[r²SCAN] trigonal RuKIO6 (space group P312): CBM effective mass = 20.00 m₀
[r²SCAN+U] triclinic PaFeTlO5 (space group P-1): CBM effective mass = 1.90 m₀
[r²SCAN+D3(BJ)] monoclinic C7H7NO2S4 (space group P21/c), at 2 GPa (remark: doubtful): CBM effective mass = 3.27 m₀
[r²SCAN] monoclinic Ag6Si2O7 (space group P2/c): CBM effective mass = 0.54 m₀